DFT results

[HSE06 hybrid DFT] InGaZnO4 (No. 10), (Sn_Ga + Zn_Ga) complex, modeled as an ordered alloy: Eb (Sn_Ga^+1 + Zn_Ga^0 → (Sn_Ga–Zn_Ga)^+1, positive means attraction) = 0.11 eV, Eb (Sn_Ga^+1 + Zn_Ga^-1 → (Sn_Ga–Zn_Ga)^0, positive means attraction) = 0.55 eV